r2SCAN meta-GGA run on Sc2Hf2N3 (C2/m, no. 12) finished: cell volume V (14 atoms) = 184.9 Å³
HSE12s+SOC run on Ti4Al3 (P6/mmm) finished: cell volume V (Z = 1) = 112.2 Å³
r2SCAN meta-GGA run on SrGeS2 (R-3m) finished: cell volume V (hexagonal axes) = 287.2 Å³, number of atoms in the cell = 12
r²SCAN+rVV10 run on BaFeTeO6 (P312, no. 149) finished: cell volume V = 132.1 Å³, number of formula units Z = 1
rVV10 run on Th3N4 (R-3m) finished: cell volume V (hexagonal axes) = 368.1 Å³, number of atoms in the cell = 21
MS1 run on NaLiMgSe2 (P3m1) finished: cell volume V = 112.1 Å³, number of atoms in the cell = 5
MEAM (force field) run on Ti3NiAl6 (Amm2, no. 38) finished: cell volume V = 313.7 Å³, number of atoms in the cell = 20
GGA-PBE run on inverse spinel zinc orthostannate (Imma, no. 74) finished: cell volume V = 338.9 Å³, number of atoms in the cell = 28